hexagonal intermetallic SrPt$_3$Sn$_2$ (P6/mmm) by HSE06 hybrid DFT => calculated E$_g$ 0.00 eV